We ran r²SCAN + spin-orbit coupling on LaTeCl [P4/nmm] (remark: The undoped crystal's own electrons and holes change the coefficient by 10 μV/K or more up to 10¹⁹ per cm³ at 900 K, and the second set's often at heavier doping and lower temperature too. Those values hang on the gap, and on giving electrons and holes the same relaxation time. r2SCAN usually makes a gap too narrow. HSE06 gives these bands a gap of 0.89 eV) and found that its σ/τ (undoped, 600 K) is 0.0045 ×10¹⁸ per Ω m s and its σ/τ (undoped, 900 K) is 0.080 ×10¹⁸ per Ω m s. When BiInS [C2/m, monoclinic] is calculated with r²SCAN + spin-orbit coupling (remark: The undoped crystal's own electrons and holes change the coefficient by 10 μV/K or more up to 10¹⁹ per cm³ at 600 K and up to 10¹⁹ at 900 K, and the second set's often at heavier doping and lower temperature too. Those values hang on the gap, and on giving electrons and holes the same relaxation time. r2SCAN usually makes a gap too narrow. HSE06 gives these bands a gap of 0.41 eV), the σ/τ (undoped, 300 K) is 0.0059 ×10¹⁸ per Ω m s, the σ/τ (undoped, 600 K) is 0.31 ×10¹⁸ per Ω m s and the σ/τ (undoped, 900 K) is 1.4 ×10¹⁸ per Ω m s. When Sr5As2P6 [C2/m, monoclinic] is calculated with HSE06 + spin-orbit coupling, the σ/τ (undoped, 900 K) is 0.00026 ×10¹⁸ per Ω m s. When Sc2Te3 (scandium(III) telluride) [P-31c, trigonal] is calculated with HSE06 + spin-orbit coupling, the σ_aa/τ at zero doping and T = 300 K is 0.00010 ×10¹⁸ per Ω m s, the σ_aa/τ at zero doping and T = 600 K is 0.056 ×10¹⁸ per Ω m s, the σ_aa/τ at zero doping and T = 900 K is 0.54 ×10¹⁸ per Ω m s, the intrinsic c-axis conductivity per unit relaxation time (σ_c/τ) at T = 600 K is 0.038 ×10¹⁸ per Ω m s and the intrinsic c-axis conductivity per unit relaxation time (σ_c/τ) at T = 900 K is 0.39 ×10¹⁸ per Ω m s. We ran r²SCAN + spin-orbit coupling on Bi3InS6 [Cmc21] (remark: The undoped crystal's own electrons and holes change the coefficient by 10 μV/K or more up to 10¹⁸ per cm³ at 900 K, and the second set's often at heavier doping and lower temperature too. Those values hang on the gap, and on giving electrons and holes the same relaxation time. r2SCAN usually makes a gap too narrow. HSE06 gives these bands a gap of 1.46 eV) and found that its σ/τ (undoped, 600 K) is 0.00016 ×10¹⁸ per Ω m s and its σ/τ (undoped, 900 K) is 0.011 ×10¹⁸ per Ω m s. When Ba2ZnBi2 [Ibam, orthorhombic] is calculated with r²SCAN + spin-orbit coupling (remark: The undoped crystal's own electrons and holes change the coefficient by 10 μV/K or more up to 10²⁰ per cm³ at 300 K, up to 10²⁰ at 600 K and up to 10²⁰ at 900 K, and the second set's often at heavier doping and lower temperature too. Those values hang on the overlap, and on giving electrons and holes the same relaxation time. r2SCAN can close a real gap. HSE06 gives these bands no gap), the σ/τ (undoped, 300 K) is 6.6 ×10¹⁸ per Ω m s, the σ/τ (undoped, 600 K) is 9.3 ×10¹⁸ per Ω m s and the σ/τ (undoped, 900 K) is 13 ×10¹⁸ per Ω m s. When Ag2HgGeTe2Se2 [C2, monoclinic] is calculated with r²SCAN + spin-orbit coupling (remark: The undoped crystal's own electrons and holes change the coefficient by 10 μV/K or more up to 10¹⁸ per cm³ at 300 K, up to 10¹⁹ at 600 K and up to 10²⁰ at 900 K, and the second set's often at heavier doping and lower temperature too. Those values, of which some even have their sign reversed, hang on the gap, and on giving electrons and holes the same relaxation time. r2SCAN usually makes a gap too narrow. HSE06 gives these bands a gap of 0.46 eV), the smallest eigenvalue of the σ/τ tensor at zero doping and 300 K is 0.033 ×10¹⁸ per Ω m s, the smallest eigenvalue of the σ/τ tensor at zero doping and 600 K is 0.43 ×10¹⁸ per Ω m s and the smallest eigenvalue of the σ/τ tensor at zero doping and 900 K is 1.6 ×10¹⁸ per Ω m s. When BiInSe3 [Cmc21, orthorhombic] is calculated with r²SCAN + spin-orbit coupling (remark: The undoped crystal's own electrons and holes change the coefficient by 10 μV/K or more up to 10¹⁸ per cm³ at 900 K, and the second set's often at heavier doping and lower temperature too. Those values hang on the gap, and on giving electrons and holes the same relaxation time. r2SCAN usually makes a gap too narrow. HSE06 gives these bands a gap of 1.15 eV), the σ/τ (undoped, 600 K) is 0.00042 ×10¹⁸ per Ω m s and the σ/τ (undoped, 900 K) is 0.019 ×10¹⁸ per Ω m s. We ran r²SCAN + spin-orbit coupling on TaCoGe [Pnma, orthorhombic] (remark: The undoped crystal's own electrons and holes change the coefficient by 10 μV/K or more up to 10²¹ per cm³ at 300 K, up to 10²¹ at 600 K and up to 10²¹ at 900 K, and the second set's often at heavier doping and lower temperature too. Those values, of which some even have their sign reversed, hang on the overlap, and on giving electrons and holes the same relaxation time. HSE06 gives these bands no gap) and found that its σ_aa/τ at zero doping and T = 300 K is 19 ×10¹⁸ per Ω m s, its σ_aa/τ at zero doping and T = 600 K is 22 ×10¹⁸ per Ω m s, its σ_aa/τ at zero doping and T = 900 K is 26 ×10¹⁸ per Ω m s, its conductivity-to-relaxation-time ratio (undoped, b direction, 300 K) is 45 ×10¹⁸ per Ω m s, its conductivity-to-relaxation-time ratio (undoped, b direction, 600 K) is 53 ×10¹⁸ per Ω m s and its conductivity-to-relaxation-time ratio (undoped, b direction, 900 K) is 60 ×10¹⁸ per Ω m s. When Cu2CdSnSeS3 [Cm, monoclinic] is calculated with HSE06 + spin-orbit coupling, the electrical conductivity per relaxation time σ/τ of the undoped material in its most conductive direction at 600 K is 0.00041 ×10¹⁸ per Ω m s, the electrical conductivity per relaxation time σ/τ of the undoped material in its most conductive direction at 900 K is 0.018 ×10¹⁸ per Ω m s, the σ_2/τ (undoped, 600 K) is 0.00038 ×10¹⁸ per Ω m s, the σ_2/τ (undoped, 900 K) is 0.017 ×10¹⁸ per Ω m s, the smallest eigenvalue of the σ/τ tensor at zero doping and 600 K is 0.00035 ×10¹⁸ per Ω m s and the smallest eigenvalue of the σ/τ tensor at zero doping and 900 K is 0.016 ×10¹⁸ per Ω m s. We ran r²SCAN + spin-orbit coupling on SrCaZnN2 [I4mm, tetragonal] (remark: The undoped crystal's own electrons and holes change the coefficient by 10 μV/K or more up to 10¹⁸ per cm³ at 900 K, and the second set's often at heavier doping and lower temperature too. Those values hang on the gap, and on giving electrons and holes the same relaxation time. r2SCAN usually makes a gap too narrow. HSE06 gives these bands a gap of 1.68 eV) and found that its σ_aa/τ at zero doping and T = 600 K is 0.00024 ×10¹⁸ per Ω m s, its σ_aa/τ at zero doping and T = 900 K is 0.019 ×10¹⁸ per Ω m s, its intrinsic c-axis conductivity per unit relaxation time (σ_c/τ) at T = 600 K is 6.6e-05 ×10¹⁸ per Ω m s and its intrinsic c-axis conductivity per unit relaxation time (σ_c/τ) at T = 900 K is 0.0062 ×10¹⁸ per Ω m s. We ran r²SCAN + spin-orbit coupling on Y4Te2SeS4 [C2/m, monoclinic] and found that its σ/τ (undoped, 900 K) is 0.00082 ×10¹⁸ per Ω m s.